rock salt CsCl in Fm-3m, #225
functional: DFT (PBEsol)
conventional cell volume (8 atoms): 328.6 Å³
volume per atom: 41.07 Å³

double perovskite La2CoIrO6
functional: hybrid DFT (HSE06)
conventional cell volume (Z = 2): 250.0 Å³

monoclinic WMoO6 in Pm, #6
functional: vdW-DF
conventional cell volume: 112.3 Å³
number of formula units Z: 1
volume per atom: 14.04 Å³

monoclinic CaCl2 in C2/m, #12
functional: hybrid DFT (HSE06)
conventional cell volume (Z = 8): 805.2 Å³

monoclinic Mg3Al2N4 in C2/c, #15
functional: DFT (r2SCAN)
conventional cell volume (36 atoms): 388.4 Å³

rhombohedral Ti2Co3Ga in R-3m, #166
functional: BEEF-vdW
conventional cell volume (hexagonal axes): 233.3 Å³
number of formula units Z: 3
volume per atom: 12.96 Å³

Ni8Ir2Zn in C2/m
functional: DFT (r2SCAN)
conventional cell volume: 253.0 Å³
number of formula units Z: 2

orthorhombic Ho5Co2Hg2In2 in Pbam, #55
functional: DFT (PBE)
conventional cell volume: 500.5 Å³
number of atoms in the cell: 22

rhombohedral Mg6SeTe5 in R3, #146
functional: MACE-MPA-0+D3(BJ) (machine-learned potential)
conventional cell volume (hexagonal axes, 36 atoms): 1142 Å³

SrMg3 in P63/mmc
functional: MACE-MPA-0 (machine-learned potential)
conventional cell volume: 239.4 Å³
number of atoms in the cell: 8

hexagonal Mg6NiGa2 in P-62m, #189
functional: hybrid DFT (HSE06)
conventional cell volume: 170.3 Å³
number of formula units Z: 1

HfTiCN in I41md
functional: HISS
conventional cell volume (16 atoms): 173.2 Å³

orthorhombic CsRbLi4F6 in Cmmm, #65
functional: DFT (PBEsol)
conventional cell volume (Z = 2): 306.1 Å³

trigonal ordered Sn0.5Ge1.5C in P3m1, #156
functional: OFR2
conventional cell volume (6 atoms): 101.5 Å³

tetragonal HfSnO4 in P4/mmm, #123
functional: SevenNet-0 (machine-learned potential)
conventional cell volume (Z = 1): 67.39 Å³
volume per atom: 11.23 Å³

monoclinic RhVO4 in Cc, #9
functional: r²SCAN+U
conventional cell volume: 247.7 Å³
number of atoms in the cell: 24